DFT results

[revTPSS] Pd5Pt10ScZr4 (P4/m): net moment m per formula unit = 0.00 Bohr magnetons
[r²SCAN+rVV10] BrCdHO (P3m1): magnetic moment per formula unit = 0.00 μB
[r2SCAN meta-GGA] Fe3Ga2Si3 (P-1): magnetic moment = 0.00 μB per formula unit
[r2SCAN meta-GGA] K2PtAs2 (Cmcm): total spin moment per formula unit = 0.00 μB
[r2SCAN meta-GGA] Mn6N2NiPd (P4/mmm): total spin moment per formula unit = 0.28 μB
[RPBE+U] MnSnO3 (R3c): net moment m per formula unit = 0.00 Bohr magnetons
[r2SCAN meta-GGA] ZnAl (R-3m): magnetic moment per formula unit = 0.00 μB
[r²SCAN+rVV10] K2LiAuS2 (Cccm): total spin moment = 0.00 μB per formula unit
[HSE06 hybrid DFT] CuHf2NaSe5 (Cmcm): net magnetic moment = 0.00 μB per formula unit
[r2SCAN meta-GGA] Mn2O8Sb2Sr (R-3): magnetic moment = 0.00 μB per formula unit
[r²SCAN+rVV10] BNaO8S2 (P2/c): net magnetic moment = 0.00 μB per formula unit
[DFT (PBE)] Cl6Mn2Ni (P-1): magnetic moment = 8.00 μB/formula unit
[r2SCAN meta-GGA] Al3H2La2Si (P1): total magnetic moment per formula unit = 0.00 μB
[DFT-LDA] As2Co2Zr (I4/mmm) (remark: another spin order may be lower): net moment per formula unit = 1.21 μB
[DFT (PBE)] BeS2Sr (I-42d): total spin moment = 0.00 μB per formula unit
[r2SCAN meta-GGA] TaAu (P4/mmm): magnetic moment = 0.00 μB/formula unit